Calculated properties

| Crystal | Space group | Method | Fermi-level density of states [per eV per atom] |
|---|---|---|---|
| Ca2Ni4GeSi | P-3m1 | r²SCAN | 0.54 |
| Pa4H15 | I-43d | r²SCAN | 0.27 |